Task: estimate the r²SCAN result for Fe₂Rh₄ZnAl (P4/mmm, No. 123).
Answer: elastic stiffness constant C11 376 GPa, elastic stiffness constant C12 118 GPa, elastic stiffness constant C13 156 GPa, elastic stiffness constant C33 335 GPa, elastic stiffness constant C44 129 GPa and elastic stiffness constant C66 90.3 GPa

Task: estimate the r²SCAN+rVV10 result for C₁₄H₆Cl₂CuN₂O₈ (P-1, No. 2).
Answer: elastic stiffness constant C11 24.9 GPa, elastic stiffness constant C12 11.6 GPa, elastic stiffness constant C13 8.5 GPa, elastic stiffness constant C22 23.1 GPa, elastic stiffness constant C23 9.2 GPa and elastic stiffness constant C33 36.0 GPa